TiTaCu2Si4 (P4mm, No. 99); DFT (r2SCAN); nearest neighbours (Cu–Si) 2.39 Å; nearest neighbours (Si–Si) 2.52 Å; nearest neighbours (Ti–Si) 2.61 Å; nearest neighbours (Ta–Si) 2.65 Å
orthorhombic ZnSiN2 (Pna21), temperature: 300, grain: 20, mass of: Zn, mass: 28.0; Boltzmann equation in r²SCAN, with Zn's mass set to 28; share of the lattice thermal conductivity that is tunnelling between modes at 300 K by the Boltzmann equation in r2SCAN, with one element's mass changed 0.00 %; share of the heat-carrying phonons' scattering that is by four-phonon collisions at 300 K by the Boltzmann equation in r2SCAN, with one element's mass changed 3.0 %; free path beyond which half of the heat is carried at 300 K by the Boltzmann equation in r2SCAN, with one element's mass changed 414.4 nm; lattice thermal conductivity along a at 300 K by the Boltzmann equation in r2SCAN, with one element's mass changed 68.91 W/(m K); lattice thermal conductivity along b at 300 K by the Boltzmann equation in r2SCAN, with one element's mass changed 72.69 W/(m K); lattice thermal conductivity along c at 300 K by the Boltzmann equation in r2SCAN, with one element's mass changed 78.10 W/(m K)
Rb3KZn2Pb2 (Pm), -1.5% biaxial strain in the (001) plane; DFT (r2SCAN) (remark: doubtful); mean electron mass 0.38 m_e
ZrCrN2 (P-6, No. 174); PET-OMat-S (machine-learned potential); bulk modulus 200 GPa
I-42d MgGeP2(110)/F-43m AlP(110) stack; r²SCAN+rVV10 (remark: not checked against measurements); valence offset (film less substrate) 0.21 eV; conduction offset (film less substrate) 0.01 eV
TaMoCo4 (P-3m1, No. 164); DFT (r2SCAN) (remark: doubtful: two programs disagree under PBEsol); density of states within about 0.4 eV of the Fermi level 1.140 states/eV per atom; largest spin moment on one atom 1.857 μB
CaNiO3 (P6_3mc, No. 186); r²SCAN+U with spin–orbit coupling; undoped carriers of each sign (900 K) 2.5e+16 per cm³
La12IrNb3O28 (Pm, No. 6); hybrid DFT (HSE06) (remark: the magnetic order is undecided); net moment 0.05 μB/atom
Hf3ScP2 (P-4m2, No. 115); GAM; energy of formation -0.58 eV/atom
SiB5C(100) surface (Cm, No. 8); DFT (r2SCAN) (remark: may be polar); surface energy 2.69 J/m2
TiTc (Pm-3m, No. 221); DFT (r2SCAN); superconducting gap 0.13 meV; London penetration depth 31 nm; coherence length 710 nm; Sommerfeld coefficient with phonon enhancement 5.3 mJ/(K² mol of formula units); states of both spins at Fermi level 0.78 per eV per atom; plasma energy 7.7 eV
Tb0.6Hf0.4O1.7 on top of GaN; r²SCAN with hybrid band edges (remark: a learned potential made the glass; 4f levels left out); hole barrier 1.23 eV
NbV2Ru (P4/mmm, No. 123); DFT (r2SCAN); states at the Fermi level 0.48 per eV per atom
Mn2Pt9Al (P4/mmm, No. 123); DFT (r2SCAN); states at the Fermi level 0.75 per eV per atom
Sr2Cu2IrO5 (I4/mmm, No. 139); DFT (r2SCAN); energy of formation -1.63 eV/atom
KCa(CO3)F (P-6m2); DFT (r2SCAN); electron Frohlich coupling 4.05; electron polaron binding 201 meV; electron polaron mass 1.6 m_e; hole Frohlich coupling 7.40; mean longitudinal polar phonon 47 meV
C24H20BRb (I-42m, No. 121); r²SCAN+rVV10; energy above hull 133 meV/atom; cohesive energy 5.23 eV/atom; density 1.39 g/cm³
SrAg2PdCl6 (P1, No. 1); r²SCAN+rVV10 shifted to the HSE06 gap; calculated onset above band gap 0.04 eV; onset of direct absorption at 10 per μm 2.73 eV; direct absorption at 589 nm 0.00 per μm; efficiency of an ideal solar cell 0.5 μm thick by direct absorption 11.4 %
TaNb5Ru6(010) surface (Immm, No. 71), film 10.3 angstroms in thickness; BEEF-vdW; work function 4.37 eV
TiMoSi4 (C2/m, No. 12); DFT (r2SCAN); quadrupole coupling size (Mo) 1.40 MHz; highest NQR line (Mo) 0.382 MHz
PuRh3 (Pm-3m, No. 221); DFT-PBEsol; density of states within about 0.2 eV of the Fermi level 4.271 states/eV per atom; mean Fermi velocity 1.009 10⁵ m/s
Fe4Pd5Pt (P4/mmm, No. 123); DFT (r2SCAN); states at Fermi level with spin-orbit coupling 0.70 per eV per atom
CaLaAgS3 (Cmcm); DFT (r2SCAN) (remark: has imaginary modes; without LO-TO splitting); top optical phonon 285 cm-1
211 MAX phase Nb2AlC, dilute solid solution of bismuth; DFT (r2SCAN) (remark: it replaces Al); heat of solution at saturation 0.89 eV; change of volume 8.3 Å³ per solute atom